Q: What does PBEsol give for Mo6Nb in R-3m, No. 166?
A: The unit cell volume (hexagonal axes, Z = 3) is 326.7 Å³ and the volume per atom is 15.56 Å³.

Task: estimate the PBEsol result for CuAgBa2As2 in P-6m2, No. 187.
Answer: volume of the unit cell (6 atoms) 153.3 Å³ and volume per atom 25.55 Å³